DFT results

hafnium tantalum carbide HfTaC$_2$ [P-3m1] / PBEsol / wavenumber of the lowest-lying optical phonon at the Brillouin zone centre (negative if imaginary): 45.79 cm⁻¹ / 300 K lattice-scattering resistivity in the basal plane: 35.63 micro-ohm cm / phonon-limited electrical resistivity ρ$_c$ at room temperature: 28.99 micro-ohm cm / electron-phonon interaction constant lambda: 0.735 / mean free path l$_e$ of conduction electrons at room temperature: 4.222 nm